Calculated properties

Cd2OSe [I-42d], F substitutional on Se (F_Se) by DD-RSH-CAM => (0/+) level relative to the valence band maximum 1.14 eV, (0/+) level's depth below the conduction band minimum 0.00 eV
HfZrO4 (HZO) [Pc], H interstitial defect (H_i), ordered arrangement of the alloy atoms by HSE => (−/+) level relative to the valence band maximum 4.01 eV, (−/+) level's depth below the conduction band minimum 1.57 eV
wolframite-type gallium tantalate, Ta self-interstitial (Ta_i) by HSE => (−/0) level relative to the valence band maximum 4.43 eV, (−/0) level's depth below the conduction band minimum 0.75 eV, (2−/−) level relative to the valence band maximum 4.95 eV, (2−/−) level's depth below the conduction band minimum 0.23 eV
Zr3Sn2Se8 [C2/m], N substitutional on Se (N_Se), crystallographic site 4i, (x, y, z) = (0.11, 0, 0.4) by HSE => (−/0) level relative to the valence band maximum 0.00 eV, (−/0) level's depth below the conduction band minimum 0.90 eV
Ruddlesden-Popper strontium orthostannate [I4/mmm], Li substitutional on Sr (Li_Sr) by r²SCAN with HSE06 band edges => (−/0) level relative to the valence band maximum 1.17 eV, (−/0) level's depth below the conduction band minimum 3.34 eV
BaGa(BO3)F2 [P63/m], Er on Ba's site by r²SCAN with HSE06 band edges (remark: 4f levels left out) => (0/+) level relative to the valence band maximum 5.55 eV, (0/+) level's depth below the conduction band minimum 1.67 eV
ilmenite-type LiNbO3 [R-3], interstitial Li by r²SCAN with HSE06 band edges (remark: further charges may be stable) => (0/+) level relative to the valence band maximum 4.59 eV, (0/+) level's depth below the conduction band minimum 0.91 eV
chalcopyrite GaAlAs2 [I-42d], H interstitial defect (H_i) by r²SCAN with HSE06 band edges => (−/+) level relative to the valence band maximum 0.80 eV, (−/+) level's depth below the conduction band minimum 1.28 eV
Al2GeSe [I-42d], B substitutional on Ge (B_Ge) by r²SCAN with HSE06 band edges => (−/0) level relative to the valence band maximum 0.05 eV, (−/0) level's depth below the conduction band minimum 1.76 eV
AgInTe2 [I-42d], interstitial Te by DD-RSH-CAM => (0/+) level relative to the valence band maximum 0.20 eV, (0/+) level's depth below the conduction band minimum 1.06 eV
ZnInGaO4 (indium gallium zinc oxide) [R3m], As interstitial defect (As_i) by DD-RSH-CAM => (+/3+) level relative to the valence band maximum 3.55 eV, (+/3+) level's depth below the conduction band minimum 0.92 eV, (0/+) level relative to the valence band maximum 4.44 eV, (0/+) level's depth below the conduction band minimum 0.03 eV
alpha-aluminum oxide [R-3c], C–Si complex (C_Al–Si_Al) by PBE0 (remark: C_Al–Si_Al(-2) has rearranged away from the named sites; the host may rearrange around C_Al–Si_Al(-2)) => (2−/−) level relative to the valence band maximum 6.12 eV
MgCd3Te4 [Amm2], antisite Te on the Cd sublattice (Te_Cd), 2a site at (0, 0, 0.5) by r²SCAN+rVV10 with HSE06 band edges => (2−/−) level relative to the valence band maximum 1.53 eV, (2−/−) level's depth below the conduction band minimum 0.38 eV
K2HfH6 [P-62m], Co substitutional on Hf (Co_Hf) by r²SCAN with HSE06 band edges (remark: further charges may be stable) => (2+/3+) level relative to the valence band maximum 0.55 eV, (2+/3+) level's depth below the conduction band minimum 4.34 eV, (+/2+) level relative to the valence band maximum 0.88 eV, (+/2+) level's depth below the conduction band minimum 4.01 eV, (0/+) level relative to the valence band maximum 2.85 eV, (0/+) level's depth below the conduction band minimum 2.03 eV
Ca3WO6 [P21/c], La on Ca's site, site 4e at 0.23 0.06 0.74 by r²SCAN with HSE06 band edges (remark: further charges may be stable) => (0/+) level relative to the valence band maximum 3.94 eV, (0/+) level's depth below the conduction band minimum 0.74 eV
scheelite-type barium tungstate [I41/a], O self-interstitial (O_i) by r²SCAN with HSE06 band edges => (0/+) level relative to the valence band maximum 0.90 eV, (0/+) level's depth below the conduction band minimum 5.41 eV, (−/0) level relative to the valence band maximum 3.01 eV, (−/0) level's depth below the conduction band minimum 3.31 eV, (2−/−) level relative to the valence band maximum 3.34 eV, (2−/−) level's depth below the conduction band minimum 2.98 eV
Sc11Nb3O24 [P1], interstitial O by HSE => (0/+) level relative to the valence band maximum 0.94 eV, (0/+) level's depth below the conduction band minimum 3.86 eV, (2−/0) level relative to the valence band maximum 1.90 eV, (2−/0) level's depth below the conduction band minimum 2.90 eV
Li4SrP2 [R-3m], antisite Li on the Sr sublattice (Li_Sr) by HSE => (−/0) level relative to the valence band maximum 0.04 eV, (−/0) level's depth below the conduction band minimum 1.61 eV
amorphous Al2SiO5, Ga on Al's site, mean over sites by r²SCAN (remark: the same calculation in HSE06 failed its lab check; a learned potential made the glass) => (0/+) level relative to the valence band maximum -0.16 eV, (−/0) level relative to the valence band maximum 4.19 eV, (2−/−) level relative to the valence band maximum 3.42 eV, (2−/0) level relative to the valence band maximum 3.80 eV
YBS3O12 [C2/c], vacant O site (Va_O), Wyck. 8f, x/a = 0.15, y/b = 0.15, z/c = 0.32 by HSE => (0/2+) level relative to the valence band maximum 1.74 eV, (0/2+) level's depth below the conduction band minimum 5.82 eV
CsSm(CO3)2 [C2/c], Cl substitutional on O (Cl_O), Wyck. 8f, x/a = 0.09, y/b = 0.38, z/c = 0.1 by r²SCAN with HSE06 band edges (remark: 4f levels left out) => (0/+) level relative to the valence band maximum 3.35 eV, (0/+) level's depth below the conduction band minimum 2.70 eV, (−/0) level relative to the valence band maximum 3.69 eV, (−/0) level's depth below the conduction band minimum 2.35 eV
LaY7O12 [C2/c], Y self-interstitial (Y_i) by HSE (remark: further charges may be stable) => (2+/3+) level relative to the valence band maximum 4.22 eV, (2+/3+) level's depth below the conduction band minimum 1.35 eV, (+/2+) level relative to the valence band maximum 4.43 eV, (+/2+) level's depth below the conduction band minimum 1.14 eV, (−/+) level relative to the valence band maximum 4.85 eV, (−/+) level's depth below the conduction band minimum 0.72 eV
Bi3O2S3 [I4/mmm], F substitutional on O (F_O) by r²SCAN+rVV10 with HSE06 band edges (remark: further charges may be stable) => (0/+) level relative to the valence band maximum 0.84 eV, (0/+) level's depth below the conduction band minimum 0.00 eV
4H-silicon carbide, B–F complex (B_Si–F_i) by r²SCAN (remark: B_Si–F_i can rearrange into a lower defect; at or just beyond a band edge in HSE06) => (0/+) level relative to the valence band maximum -0.21 eV
MgSb2O4 [P42/mbc], F substitutional on O (F_O), 8h site at (0.13, 0.4, 0) by r²SCAN with HSE06 band edges => (0/+) level relative to the valence band maximum 2.93 eV, (0/+) level's depth below the conduction band minimum 0.49 eV, (−/0) level relative to the valence band maximum 3.23 eV, (−/0) level's depth below the conduction band minimum 0.20 eV
Mg4P6N12S [I-43m], S vacancy by r²SCAN with HSE06 band edges (remark: further charges may be stable) => (2−/−) level relative to the valence band maximum 5.94 eV, (2−/−) level's depth below the conduction band minimum 0.41 eV
C6H6AgNO3S [P21/c], H vacancy, site 4e at 0.13 -0.01 0.61 by HSE (remark: further charges may be stable) => (−/0) level relative to the valence band maximum 1.96 eV, (−/0) level's depth below the conduction band minimum 2.26 eV
CuAuGa2O4 [P-6m2], antisite Ga on the Cu sublattice (Ga_Cu) by HSE (remark: further charges may be stable) => (0/+) level relative to the valence band maximum 0.67 eV, (0/+) level's depth below the conduction band minimum 0.82 eV
RhSF [P3m1], Br substitutional on S (Br_S) by r²SCAN+rVV10 with HSE06 band edges => (0/+) level relative to the valence band maximum 1.33 eV, (0/+) level's depth below the conduction band minimum 0.72 eV
Al4SnSe7 [Pc], Se vacancy, site 2a at 0.37 0.42 0.69 by HSE => (0/2+) level relative to the valence band maximum 0.88 eV, (0/2+) level's depth below the conduction band minimum 2.33 eV, (2−/0) level relative to the valence band maximum 2.62 eV, (2−/0) level's depth below the conduction band minimum 0.59 eV
Hf2ZrPt4Sb4 [I-42m], Ge substitutional on Sb (Ge_Sb), reduced coordinates (0, 0, 0.27), position 4e by r²SCAN with HSE06 band edges => (−/0) level relative to the valence band maximum 0.02 eV, (−/0) level's depth below the conduction band minimum 1.45 eV
HgCd2Te3 [Cmc21], Cd vacancy by HSE (remark: further charges may be stable) => (0/2+) level relative to the valence band maximum 0.20 eV, (0/2+) level's depth below the conduction band minimum 0.87 eV, (2−/0) level relative to the valence band maximum 0.44 eV, (2−/0) level's depth below the conduction band minimum 0.62 eV